Calculated properties

Hf3MgN4 [Pm-3m], neutral vacancy on the nitrogen sublattice (V_N), N-rich by r²SCAN -> E_f 4.0 eV
Mo2S3Se [R3m], neutral S-on-Se antisite (site 1 of 2), 36-atom cell, from the pure elements by r2SCAN+D3(BJ) -> E_f -0.5 eV
CsNaTlBi [R3m], neutral Tl interstitial, 32-atom cell, from the pure elements by r²SCAN -> E_f 0.9 eV
ordered Zr0.25Ti0.75Fe [P4/mmm], neutral zirconium antisite on the iron site (Zr_Fe), 32-atom cell, from the pure elements by r²SCAN -> E_f 2.9 eV
NiCeB4 [I4/mmm], neutral nickel antisite on the boron site (Ni_B) (3-fold site), 24-atom cell, from the pure elements by HSE06 (remark: doubtful: it includes the strain energy of another functional's geometry) -> E_f 1.7 eV
ZnLaAsN [P6_3mc], neutral vacancy on the nitrogen sublattice (V_N), 32-atom cell, from the pure elements by WC (remark: doubtful: it includes the strain energy of another functional's geometry) -> E_f -0.2 eV
Cu2TiGe [P4/mmm], neutral carbon in an interstitial position (C_i), 32-atom cell, from the pure elements by r2SCAN+D3(BJ)-ATM -> E_f 0.2 eV
Al3Zn9Mo2 [P-3m1], neutral vacancy on the zinc sublattice (V_Zn) (next to 2 Mo and 8 Zn), 42-atom cell, from the pure elements by r²SCAN -> E_f 1.1 eV